{"formula": "KNa2Pu2O7", "sg": "Cmcm", "xc": "r2SCAN", "μ0M [T]": 0.32}
{"formula": "BaSrCu3O5", "sg": "Amm2, No. 38", "case": "-3% biaxial strain in the (001) plane, other dimensions held", "xc": "HSE06", "density of states within about 0.2 eV of the Fermi energy [states/eV per atom]": 0.236, "strain energy [meV atom⁻¹]": 18.13, "average in-plane normal stress (+ tensile, − compressive) [GPa]": -7.370}
{"formula": "CsTlPdBr4", "sg": "Pmmm, No. 47", "xc": "r2SCAN+rVV10", "computed smallest direct gap [eV]": 1.42, "computed band gap with SOC [eV]": 1.27}
{"formula": "Y3Zn4Ga4", "sg": "Immm, No. 71", "xc": "r2SCAN", "electronic DOS at the Fermi energy [per eV per atom]": 0.44}
{"formula": "LuRh3B", "sg": "Pm-3m", "xc": "r2SCAN", "E_f [eV per atom]": -0.85}
{"formula": "CaPtAs2O8", "sg": "C2/m, No. 12", "xc": "r2SCAN", "lowest Γ-point phonon frequency excluding acoustic modes (imaginary reported as negative) [cm^-1]": 52.87, "mean high-frequency relative permittivity": 3.961, "long-wavelength refractive index n∞ averaged over polarisation directions": 1.990}
{"formula": "film of MgBr2(0001) (P-3m1) on K2Pt(111) (Fm-3m)", "xc": "r2SCAN+rVV10", "work per unit area to separate the interface into two free surfaces [J/m^2]": 0.162, "shortest interatomic distance across the interface [angstrom]": 3.30, "interface dipole [eV]": 0.217}
{"formula": "IrAg", "sg": "Pm-3m, No. 221", "xc": "r2SCAN+SOC", "density of states within about 0.2 eV of the Fermi energy [states/eV per atom]": 1.624}